Computed values

When B8O [Cm, monoclinic] is calculated with r2SCAN, the stiffness matrix element C44 is 170 GPa, the stiffness matrix element C55 is 195 GPa, the stiffness matrix element C66 is 210 GPa, the stiffness matrix element C15 is 24.7 GPa, the stiffness matrix element C25 is -38.9 GPa and the stiffness matrix element C35 is -3.1 GPa.
We ran r2SCAN+U on SrCa7Mn6Ti2O23 [P1] and found that its stiffness matrix element C24 is -0.6 GPa, its stiffness matrix element C25 is 1.5 GPa, its stiffness matrix element C26 is 0.4 GPa, its stiffness matrix element C34 is -2.3 GPa, its stiffness matrix element C35 is -1.8 GPa and its stiffness matrix element C36 is -8.8 GPa.
When MoPd4 [I4/m, tetragonal] is calculated with r2SCAN, the stiffness matrix element C11 is 308 GPa, the stiffness matrix element C12 is 155 GPa, the stiffness matrix element C13 is 187 GPa, the stiffness matrix element C33 is 296 GPa, the stiffness matrix element C44 is 117 GPa and the stiffness matrix element C66 is 88.1 GPa.
When BaCo2(PO4)2 [P-3, trigonal] is calculated with r2SCAN+U, the stiffness matrix element C11 is 111 GPa, the stiffness matrix element C12 is 69.5 GPa, the stiffness matrix element C13 is 60.1 GPa, the stiffness matrix element C33 is 105 GPa, the stiffness matrix element C44 is 22.5 GPa and the stiffness matrix element C14 is 7.5 GPa.
When Ba2Ag2SeS2 [C2/m, monoclinic] is calculated with r2SCAN+rVV10, the stiffness matrix element C11 is 67.1 GPa, the stiffness matrix element C12 is 37.4 GPa, the stiffness matrix element C13 is 33.6 GPa, the stiffness matrix element C22 is 98.2 GPa, the stiffness matrix element C23 is 23.1 GPa and the stiffness matrix element C33 is 75.9 GPa.
When Se2S [C2, monoclinic] is calculated with r2SCAN+rVV10, the stiffness matrix element C46 is 5.7 GPa.
When V2CoRh3 [Cmmm] is calculated with r2SCAN, the stiffness matrix element C44 is 130 GPa, the stiffness matrix element C55 is 151 GPa and the stiffness matrix element C66 is 192 GPa.
When NaBa4Ru3O12 [P6_3mc, hexagonal] is calculated with r2SCAN, the stiffness matrix element C11 is 184 GPa, the stiffness matrix element C12 is 65.4 GPa, the stiffness matrix element C13 is 59.6 GPa, the stiffness matrix element C33 is 179 GPa and the stiffness matrix element C44 is 43.9 GPa.
When Y6Ir5Cu [Immm, orthorhombic] is calculated with r2SCAN, the stiffness matrix element C11 is 198 GPa, the stiffness matrix element C12 is 99.0 GPa, the stiffness matrix element C13 is 88.5 GPa, the stiffness matrix element C22 is 176 GPa, the stiffness matrix element C23 is 96.8 GPa and the stiffness matrix element C33 is 200 GPa.
When CaZrO3 [Cmcm, orthorhombic] is calculated with r2SCAN, the stiffness matrix element C44 is 56.5 GPa, the stiffness matrix element C55 is 50.7 GPa and the stiffness matrix element C66 is 52.2 GPa.
When Ba8Ag5Au [I-4] is calculated with r2SCAN, the stiffness matrix element C16 is -0.1 GPa.
When C11H10N2O4 [P-1, triclinic] is calculated with r2SCAN+rVV10, the stiffness matrix element C24 is 3.9 GPa, the stiffness matrix element C25 is -1.4 GPa, the stiffness matrix element C26 is -11.2 GPa, the stiffness matrix element C34 is 2.0 GPa, the stiffness matrix element C35 is 2.5 GPa and the stiffness matrix element C36 is 2.6 GPa.
We ran r2SCAN on scheelite-type YVO4 and found that its stiffness matrix element C11 is 257 GPa, its stiffness matrix element C12 is 128 GPa, its stiffness matrix element C13 is 103 GPa, its stiffness matrix element C33 is 223 GPa, its stiffness matrix element C44 is 61.1 GPa and its stiffness matrix element C66 is 76.7 GPa.
When NZP-type NaZr2(AsO4)3 is calculated with r2SCAN, the stiffness matrix element C11 is 162 GPa, the stiffness matrix element C12 is 77.6 GPa, the stiffness matrix element C13 is 50.3 GPa, the stiffness matrix element C33 is 98.3 GPa, the stiffness matrix element C44 is 42.9 GPa and the stiffness matrix element C14 is -6.2 GPa.
We ran r2SCAN on Cu4Au2Al [Cmmm, orthorhombic] and found that its stiffness matrix element C44 is 47.7 GPa, its stiffness matrix element C55 is 59.5 GPa and its stiffness matrix element C66 is 56.2 GPa.
We ran r2SCAN on Sr8IrIn2 [C2/m] and found that its stiffness matrix element C11 is 34.3 GPa, its stiffness matrix element C12 is 14.1 GPa, its stiffness matrix element C13 is 15.0 GPa, its stiffness matrix element C22 is 41.1 GPa, its stiffness matrix element C23 is 13.9 GPa and its stiffness matrix element C33 is 37.9 GPa.